Computed values

compound & symmetry & functional & hyperbolic bandwidth [eV] & chroma C* & CIE L* & red–green coordinate a* & b* value & minimum principal-axis plasma energy ħω_p,min [eV] \\
\hline
Li$_{3}$Pt$_{2}$Bi$_{2}$ & #115 & r2SCAN+rVV10 & 0.00 & 38 & 76 & 15 & 35 & 5.81 \\